DFT results

rVV10 gives krypton (No. 225) a volume of 42.3 Å³ per atom.
r2SCAN+rVV10 gives hexagonal Hf5Al3N(10-10) on top of zinc-blende BeTe(110) a shortest distance across of 2.37 Å and an interface dipole of 0.177 eV.